Sn2PtTe6 [P-3m1] by rev-vdW-DF2 -> volume of the unit cell 272.7 Å³, number of atoms in the cell 9, volume per atom 30.30 Å³
LaAgZn [P-6m2] by revPBE+D3(BJ) -> cell volume V (3 atoms) 66.45 Å³